Task: estimate the r2SCAN+U shifted to the HSE06 gap result for Na₃Fe₂O₆ [C2].
Answer: calculated onset above band gap 0.01 eV, onset of direct absorption at 10 per μm 2.18 eV, direct absorption at 589 nm 4.9 per μm and efficiency of an ideal solar cell 0.5 μm thick by direct absorption 22.2 %

Task: estimate the r2SCAN shifted to the HSE06 gap result for Na2MnNpS4 [P2/m].
Answer: calculated onset above band gap 0.18 eV, onset of direct absorption at 10 per μm 3.46 eV, direct absorption at 589 nm 0.00 per μm and efficiency of an ideal solar cell 0.5 μm thick by direct absorption 17.2 %

Task: estimate the r2SCAN+rVV10 shifted to the HSE06 gap result for La₂ThSe₅ [Pnma].
Answer: calculated onset above band gap 0.61 eV, onset of direct absorption at 10 per μm 2.99 eV, direct absorption at 589 nm 0.59 per μm and efficiency of an ideal solar cell 0.5 μm thick by direct absorption 13.9 %

Q: What does r2SCAN shifted to the HSE06 gap give for Np(P₂S₆)₂ [I4₁/a]?
A: The calculated onset above band gap is 0.04 eV, the onset of direct absorption at 10 per μm is 3.51 eV, the direct absorption at 589 nm is 0.00 per μm and the efficiency of an ideal solar cell 0.5 μm thick by direct absorption is 16.2 %.

Q: What does r2SCAN shifted to the HSE06 gap give for Sr₂Zn₃O₅ [Immm]?
A: The calculated onset above band gap is 1.20 eV, the onset of direct absorption at 10 per μm is 4.03 eV, the direct absorption at 589 nm is 0.00 per μm and the efficiency of an ideal solar cell 0.5 μm thick by direct absorption is 2.3 %.

Q: What does r2SCAN+rVV10 shifted to the HSE06 gap give for C26H30Co2N16O6 [P-1]?
A: The calculated onset above band gap is 0.02 eV, the direct absorption at 589 nm is 0.00 per μm and the efficiency of an ideal solar cell 0.5 μm thick by direct absorption is 15.7 %.

Task: estimate the r2SCAN shifted to the HSE06 gap with spin–orbit coupling result for RbScTe2 [P63/mmc].
Answer: calculated onset above band gap 0.67 eV, onset of direct absorption at 10 per μm 2.33 eV, direct absorption at 589 nm 4.6 per μm and efficiency of an ideal solar cell 0.5 μm thick by direct absorption 13.5 %

Task: estimate the r2SCAN+rVV10 shifted to the HSE06 gap result for Ag₄AuBr₅ [R3m].
Answer: calculated onset above band gap 0.00 eV, onset of direct absorption at 10 per μm 3.41 eV, direct absorption at 589 nm 5.2 per μm and efficiency of an ideal solar cell 0.5 μm thick by direct absorption 33.2 %

Task: estimate the r2SCAN+U shifted to the HSE06 gap result for Sr2UPuO6 [P21/c].
Answer: calculated onset above band gap 0.15 eV, onset of direct absorption at 10 per μm 2.85 eV, direct absorption at 589 nm 0.00 per μm and efficiency of an ideal solar cell 0.5 μm thick by direct absorption 10.5 %

Task: estimate the r2SCAN+rVV10 shifted to the HSE06 gap result for C₉H₇ClN₂O₂ [P1̄].
Answer: calculated onset above band gap 0.20 eV, onset of direct absorption at 10 per μm 2.61 eV, direct absorption at 589 nm 0.00 per μm and efficiency of an ideal solar cell 0.5 μm thick by direct absorption 8.4 %

Q: What does r2SCAN shifted to the HSE06 gap with spin–orbit coupling give for Sr₃Sc₂Bi₄ [C2/m]?
A: The calculated onset above band gap is 0.34 eV, the onset of direct absorption at 10 per μm is 1.17 eV, the direct absorption at 589 nm is 32 per μm and the efficiency of an ideal solar cell 0.5 μm thick by direct absorption is 13.7 %.

Q: What does r2SCAN+rVV10 shifted to the HSE06 gap give for RbNaNbCl6 [P-31c]?
A: The calculated onset above band gap is 0.13 eV, the onset of direct absorption at 10 per μm is 4.58 eV, the direct absorption at 589 nm is 0.00 per μm and the efficiency of an ideal solar cell 0.5 μm thick by direct absorption is 7.7 %.

Task: estimate the r2SCAN+rVV10 shifted to the HSE06 gap result for SnI₂ [P6₃mc].
Answer: calculated onset above band gap 0.32 eV, onset of direct absorption at 10 per μm 3.08 eV, direct absorption at 589 nm 0.00 per μm and efficiency of an ideal solar cell 0.5 μm thick by direct absorption 10.5 %

Q: What does r2SCAN+rVV10 shifted to the HSE06 gap give for RbCuIrBr₆ [C2]?
A: The calculated onset above band gap is 0.06 eV, the direct absorption at 589 nm is 11 per μm and the efficiency of an ideal solar cell 0.5 μm thick by direct absorption is 27.5 %.

Task: estimate the r2SCAN shifted to the HSE06 gap with spin–orbit coupling result for BiSF [P6₃/mmc].
Answer: calculated onset above band gap 0.55 eV, onset of direct absorption at 10 per μm 2.36 eV, direct absorption at 589 nm 2.8 per μm and efficiency of an ideal solar cell 0.5 μm thick by direct absorption 15.4 %

Task: estimate the r2SCAN shifted to the HSE06 gap result for AgCuPdF₆ [P4₂nm].
Answer: calculated onset above band gap 0.32 eV, onset of direct absorption at 10 per μm 0.49 eV, direct absorption at 589 nm 27 per μm and efficiency of an ideal solar cell 0.5 μm thick by direct absorption 0.5 %

Q: What does r2SCAN shifted to the HSE06 gap give for CuScSnSe3 [Pnma]?
A: The calculated onset above band gap is 0.13 eV, the onset of direct absorption at 10 per μm is 2.54 eV, the direct absorption at 589 nm is 0.00 per μm and the efficiency of an ideal solar cell 0.5 μm thick by direct absorption is 17.8 %.

Task: estimate the r2SCAN+rVV10 shifted to the HSE06 gap result for ordered AuSe₀.₅S₀.₅ [Cm].
Answer: calculated onset above band gap 1.05 eV, onset of direct absorption at 10 per μm 1.78 eV and efficiency of an ideal solar cell 0.5 μm thick by direct absorption 6.4 %

Q: What does r2SCAN+rVV10 shifted to the HSE06 gap give for CsLiPm₂S₄ [Cmcm] (remark: 4f levels left out)?
A: The calculated onset above band gap is 0.44 eV, the onset of direct absorption at 10 per μm is 3.55 eV, the direct absorption at 589 nm is 0.00 per μm and the efficiency of an ideal solar cell 0.5 μm thick by direct absorption is 3.3 %.

Task: estimate the r2SCAN shifted to the HSE06 gap with spin–orbit coupling result for InI₂Br [P1].
Answer: calculated onset above band gap 0.29 eV, onset of direct absorption at 10 per μm 3.00 eV, direct absorption at 589 nm 0.00 per μm and efficiency of an ideal solar cell 0.5 μm thick by direct absorption 9.6 %

Q: What does r2SCAN+U+rVV10 shifted to the HSE06 gap give for Fe2RuI8 [C2/m]?
A: The calculated onset above band gap is 0.26 eV, the onset of direct absorption at 10 per μm is 1.73 eV and the efficiency of an ideal solar cell 0.5 μm thick by direct absorption is 25.3 %.

Q: What does r2SCAN+rVV10 shifted to the HSE06 gap give for C₁₈H₁₆ [P2₁/c]?
A: The calculated onset above band gap is 0.11 eV, the onset of direct absorption at 10 per μm is 2.46 eV and the direct absorption at 589 nm is 0.00 per μm.

Q: What does r2SCAN shifted to the HSE06 gap give for Ag4TeO5 [C2/c]?
A: The calculated onset above band gap is 0.18 eV, the onset of direct absorption at 10 per μm is 2.76 eV, the direct absorption at 589 nm is 6.1 per μm and the efficiency of an ideal solar cell 0.5 μm thick by direct absorption is 26.1 %.

Task: estimate the r2SCAN+U shifted to the HSE06 gap result for GeMoO₄ [I4₁md].
Answer: calculated onset above band gap 0.56 eV, onset of direct absorption at 10 per μm 1.45 eV, direct absorption at 589 nm 14 per μm and efficiency of an ideal solar cell 0.5 μm thick by direct absorption 12.3 %